Calculated properties

According to r2SCAN+U, K2FeO3 (C2/c) has a cell volume (Z = 4) of 376.3 Å³.

According to GGA-PBEsol, Eu2O2S (P-3m1) has a cell volume of 84.76 Å³ and a number of formula units Z of 1.

At the HSE12s level, MgZn3Zr4Rh4 (I4mm) shows a unit cell volume of 400.5 Å³ and a number of formula units Z of 2.

According to MS-B86bl, GaIn3P3Sb (Cm) has a unit cell volume of 430.4 Å³ and a number of formula units Z of 2.

At the r2SCAN+rVV10 level, L12 NbZn3 shows a cell volume V of 58.72 Å³ and a number of atoms in the cell of 4.

At the PET-OMat-S (machine-learned potential) level, FeCoPdNi (Pmmm) shows a unit-cell volume (Z = 1) of 49.20 Å³.

According to r²SCAN, TaVCN (Imm2) has a volume of the conventional unit cell of 80.09 Å³ and a number of atoms in the cell of 8.

According to r²SCAN, Ba4Rh2AuZn (P-6m2) has a cell volume V (Z = 1) of 306.3 Å³ and a volume per atom of 38.28 Å³.